DFT results

formula	symmetry	case	theory	remark	result
Pm-3m FeCo(110) on Pm-3m BaZrO3(100)	-	-	r²SCAN+rVV10	-	shortest distance across 1.95 Å; interface dipole 1.75 eV
SnP4	P2_1/c, monoclinic	-	r2SCAN	-	elastic constant (C11) 64.8 GPa; elastic constant (C12) 22.5 GPa; elastic constant (C13) 48.0 GPa; elastic constant (C22) 34.1 GPa; elastic constant (C23) 33.8 GPa; elastic constant (C33) 84.5 GPa
Co6PdPt3Ni4	P1, triclinic	-	PET-OMat-S (machine-learned potential)	-	formation energy -0.1 eV per atom
WPd9Zn2	P4/mmm	-	r2SCAN	-	mean Bader charge (W) 1.20 e; mean Bader charge (Pd) -0.25 e; mean Bader charge (Zn) 0.54 e
NaAm5Se8	I-4, tetragonal	-	r²SCAN+rVV10	-	magnetic moment 2.1 μB per atom
YHfSbO6	P-31c, trigonal	-	r2SCAN	-	energy above hull 72 meV/atom; cohesive energy 6.29 eV/atom; density 6.77 g/cm³; formation energy with spin-orbit coupling -2.943 eV/atom
WMo2O6	P42/mnm	-	r²SCAN+U, with PBEsol+U's ε∞	-	highest vibration at Γ, with the longitudinal shift 819 cm⁻¹
LaNiRhGaSb	P4/nmm, tetragonal	-	r2SCAN	-	field gradient Vzz (La) -1.50 ×10²¹ V/m²; field gradient's asymmetry (La) 0.00; quadrupole coupling size (La) 7.49 MHz; highest NQR line (La) 1.60 MHz; field gradient Vzz (Ni) 0.55 ×10²¹ V/m²; field gradient's asymmetry (Ni) 0.00
Zn27Se26	F-43m, cubic	-	r2SCAN	-	magnetic moment 0.0 μB per atom
In2Se3(10-10) deposited on KErS2(0001)	-	-	r²SCAN+rVV10 with HSE06 band edges	4f levels left out	valence offset (film less substrate) 0.192 eV; conduction offset (film less substrate) -1.14 eV
Zr3RhPt2ZnAl2	Amm2, orthorhombic	-	r2SCAN	-	permittivity at 633 nm (ε1) 6.3; permittivity at 633 nm (ε2) 28
Mn2AuGe	P4/mmm	-	PET-OMat-S (machine-learned potential)	-	volume 15 Å³ per atom
CsNdS4	P4/nbm	-	r²SCAN+rVV10 shifted to the HSE06 gap	4f levels left out	calculated onset above band gap 1.06 eV; onset of direct absorption at 10 per μm 3.66 eV; direct absorption at 589 nm 0.00 per μm; efficiency of an ideal solar cell 0.5 μm thick by direct absorption 3.2 %
δ1-lithium zinc phosphate	-	-	r2SCAN	-	field gradient Vzz (Li) 0.062 ×10²¹ V/m²; field gradient's asymmetry (Li) 0.87; quadrupole coupling size (Li) 0.060 MHz; highest NQR line (Li) 0.034 MHz; field gradient Vzz (Zn) 2.06 ×10²¹ V/m²; field gradient's asymmetry (Zn) 0.79
Li2CdGeSe2Te2	Fmm2	+2% biaxial strain in the (010) plane	LDA	-	calculated band gap 0.4 eV
Y2FeRh4B4	Fmmm, orthorhombic	-	r2SCAN	-	shear modulus 108 GPa; Young's modulus 274 GPa; Poisson ratio 0.27; density 8.04 g/cm³; hydrostatic bulk modulus 196 GPa; universal anisotropy index 0.20